DFT results

* ordered Mo₃Ge₀.₇₅Si₀.₂₅ in Pmmm, No. 47: r2SCAN (remark: metallic, and in good metals electrons carry most of the heat) bulk over shear modulus 1.95, longitudinal sound speed 6.66 km/s, transverse sound speed 3.68 km/s, mean sound speed 4.10 km/s, Debye temperature 495 K, minimum lattice thermal conductivity 1.3 W/(m K)